First-principles data

1. monoclinic Na4V2(PO4)3 in Cc: HSE06 hybrid DFT sizes of the largest moments within atomic spheres (V) 1.92 μB
2. trigonal Ba5Nb4O15 in P-3m1, (01-12) surface: r2SCAN meta-GGA surface energy 0.88 J/m²
3. orthorhombic SrLaON in Pbcm: r2SCAN meta-GGA energy above hull 74 meV/atom, cohesive energy 5.52 eV/atom, density 5.08 g/cm³
4. Al2SbP in I-42d: HSE06+D3 energy of formation -0.40 eV per atom